r2SCAN+rVV10 gives CaLa3Y2Te6 (C2/m) a states at the Fermi level of 0.60 per eV per atom.
r2SCAN predicts that MgTa5Ru6 (Immm) has a plasma frequency of 3.39 eV, a rms Fermi velocity of 2.87 ×10⁵ m/s, a resistivity times mean free path of 14.0 ×10⁻¹⁶ Ω m², a lowest plasma frequency of 3.08 eV, a highest plasma frequency of 3.90 eV and a resistivity times mean free path along best axis of 10.8 ×10⁻¹⁶ Ω m².
r2SCAN + spin-orbit coupling gives AlPS4 (aluminum thiophosphate) (P222) a valence spin splitting of 0.00 meV and a conduction spin splitting of 1 meV.
PET-OMAD-S (machine-learned potential) predicts that a neutral Sn vacancy (V_Sn) in ordered Sn0.125Si0.375Ge0.5 (Fmm2) (32-atom host supercell, chemical potentials taken from the elemental phases) has a formation energy of 2.35 eV.
r2SCAN gives NaZnPO4 (sodium zinc phosphate) (P21/c) a gap slope with pressure of 53.6 meV/GPa, a calculated gap slope with log volume of -2.73 eV, a calculated least direct gap slope with log volume of -3.03 eV and a hydrostatic bulk modulus of 51.0 GPa.
r2SCAN predicts that MgAu2In (Pmmn) has a unscreened plasma energy of free electrons of 7.33 eV, a least unscreened plasma energy over polarisations of 7.03 eV, a lowest plasmon of 11.05 eV, a plasmonic quality −ε1/ε2 at 633 nm of 1.0, a sunlight absorbed by an opaque piece of 20 % and a daylight through a 10 nm film of 17 %.
HSE12s predicts that Sr2RuAlO6 (Fm-3m) (under biaxial strain of +1% in the (001) plane) (remark: not the ground state; without LO-TO splitting) has a highest zone-center phonon frequency of 855 cm⁻¹.
strained cells' levels (r2SCAN, without spin-orbit coupling) predicts that Cu2CdSiTe2Se2 (C2) (temperature: 300, bands: hse06, carriers: holes, doping: 19) has a holes' deformation potential of 2.0 eV.
r2SCAN + spin-orbit coupling predicts that conduction electrons in VFeRuAl (F-43m) (remark: The undoped crystal's own electrons and holes change the coefficient by 10 μV/K or more up to 10²⁰ per cm³ at 300 K, up to 10²⁰ at 600 K and up to 10²¹ at 900 K, and the second set's often at heavier doping and lower temperature too. Those values hang on the overlap, and on giving electrons and holes the same relaxation time. HSE06 gives these bands a gap of 0.71 eV) has a highest power factor over relaxation time (300 K) of 4.1 ×10¹⁰ W/(m K² s), a highest power factor over relaxation time (600 K) of 13 ×10¹⁰ W/(m K² s) and a highest power factor over relaxation time (900 K) of 20 ×10¹⁰ W/(m K² s).
HSE06 predicts that Ta on Zr's site next to a vacancy of Zr in monoclinic ZrO2 (P21/c) (remark: the host may rearrange around Ta_Zr–v_Zr(0); the host may rearrange around v_Zr(0); v_Zr can rearrange into a lower defect) has a binding energy (positive if they attract) (between neutral defects) of 3.07 eV.
r2SCAN+rVV10 gives C4H4Br4O4Pb3 (Pbcn) an electrons per atom (filled shells, C 2p) of 2.4, a band centre from the valence band top (filled shells, C 2p) of -5.25 eV, an electrons per atom (filled shells, O 2p) of 4.7, a band centre from the valence band top (filled shells, O 2p) of -3.42 eV, an electrons per atom (filled shells, Br 4p) of 5.4 and a band centre from the valence band top (filled shells, Br 4p) of -1.35 eV.
r2SCAN predicts that Au8In3Sn (Cm) has a states at Fermi level with spin-orbit coupling of 0.35 per eV per atom.
r2SCAN+rVV10 predicts that Na4SrBr6 (Cmcm) has a volume of 27.4 Å³ per atom.
r2SCAN predicts that Ti47AgIn16 (Cm) has a formation energy of -0.18 eV per atom.
HSE06 gives Fr2TiH6 (P-3m1) (lattice parameters set to Fr2HfH6 values) a bulk modulus of 8 GPa.
r2SCAN+U predicts that UMoO5 (C2/c) has an energy above hull of 90 meV/atom and a density of 7.19 g/cm³.